* HfMnO6Sr2 [P4/mmm]: RPBE (remark: not the ground state) total spin moment per formula unit 3.00 μB
* Bi3Ho10Tl3 [P-62m]: r2SCAN+rVV10 (remark: 4f moments left out; the magnetic order is undecided) total spin moment per formula unit 1.02 μB
* Fe6O7Rb2 [Pnnm]: PBE+U total spin moment per formula unit 0.00 μB
* Hf2N2Te [P-3m1]: DFT-r2SCAN total spin moment per formula unit 0.00 μB
* Ba2F18O3PV3 [R32]: DFT-HSE06 total spin moment per formula unit 0.00 μB
* Fe2Ni3 [P-3m1]: DFT-PBE (remark: another spin order may be lower) total spin moment per formula unit 7.09 μB
* N4OS2Ta2Th2 [I4/mmm]: DFT-r2SCAN total spin moment per formula unit 0.00 μB
* CaHg4La [P6/mmm]: DFT-PBEsol total spin moment per formula unit 0.00 μB
* CaGa2Te4 [I422]: r2SCAN+rVV10 total spin moment per formula unit 0.00 μB
* AgSiSr [P63/mmc]: DFT-r2SCAN total spin moment per formula unit 0.00 μB
* IrPd12Pt3Sb16 [P-3m1]: DFT-r2SCAN total spin moment per formula unit 0.00 μB
* BrY [R-3m]: r2SCAN+D4 total spin moment per formula unit 0.9 μB